DFT results

[r2SCAN with HSE06 band edges] tetragonal Cu2 Ga1 In1 S4 (I-4), tin substituting for indium, growth conditions giving the lowest defect formation energy: formation energy with Fermi level in mid gap = 0.50 eV